DFT results

With MACE-MPA-0 (a learned potential that was trained on PBE), at its own relaxed structure and not DFT's, we obtain for rock-salt PbSe (Fm-3m, No. 225) a cell volume (Z = 4) of 241.7 Å³. Calculations on PtRuP8F24 (Cmm2) with HSE06+D3 yield a cell volume (Z = 2) of 1122 Å³. Calculations on NOCl2 (P21) with PBE+D3 yield a cell volume of 369.1 Å³ and a number of atoms in the cell of 16. Calculations on F6 Mg1 V1 (Fm-3m, No. 225) with MACE-MPA-0 (machine-learned potential) yield a cell volume (Z = 4) of 476.5 Å³ and a volume per atom of 14.89 Å³.